Calculated properties

## triclinic scandium palladium fluoride (ScPdF<sub>6</sub>) (space group P-1, No. 2)
HSE06 results
volume of the conventional unit cell (8 atoms): 119.2 Å³

## tetragonal intermetallic Ti<sub>2</sub>Ag (space group I4/mmm, No. 139)
MACE-MPA-0 (machine-learned potential) results
volume of the conventional unit cell (6 atoms): 103.3 Å³
volume per atom: 17.22 Å³

## trigonal vanadium tungsten phosphide (VWP<sub>2</sub>) (space group P-3m1, No. 164)
HSE06 results
volume of the conventional unit cell: 53.99 Å³
number of formula units Z: 1

## orthorhombic gallium aluminum phosphide (GaAl<sub>2</sub>P<sub>3</sub>) (space group Imm2, No. 44)
optB88-vdW results
volume of the conventional unit cell (12 atoms): 251.2 Å³
volume per atom: 20.93 Å³

## CeNiAl3Si (space group Cm)
PET-OMat-S (machine-learned potential) results
volume of the conventional unit cell (24 atoms): 411.3 Å³
volume per atom: 17.14 Å³

## tetragonal intermetallic RuPd (space group P4/mmm, No. 123)
PBE results
volume of the conventional unit cell: 29.11 Å³
number of atoms in the cell: 2
volume per atom: 14.55 Å³

## monoclinic P<sub>2</sub>TeO<sub>7</sub> (space group P2<sub>1</sub>, No. 4)
r2SCAN results
volume of the conventional unit cell: 311.0 Å³
number of atoms in the cell: 20
volume per atom: 15.55 Å³

## hexagonal mercury tin nitride (HgSnN<sub>2</sub>) (space group P-6m2, No. 187)
vdW-DF results
volume of the conventional unit cell: 77.40 Å³
number of atoms in the cell: 4